When In5Ga2N7 [R3m] is calculated with DFT (PBEsol), the calculated E_gap is 0.00 eV.
When GaLaSr2O5 [Fmmm, No. 69] is calculated with r2SCAN meta-GGA (remark: has imaginary modes), the phonon ω_min (imaginary modes negative) is -99 cm⁻¹, the highest phonon frequency ω_max is 740 cm⁻¹ and the frequency of the uppermost LO branch as q → 0 is 740 cm⁻¹.